* C15H10F3NO2 (P2_1, No. 4): r²SCAN+rVV10 volume 9.5 Å3/atom